Calculated properties

With r²SCAN+U, we obtain for MnNbO<sub>4</sub> (Pc, #7) a calculated direct band gap of 1.62 eV.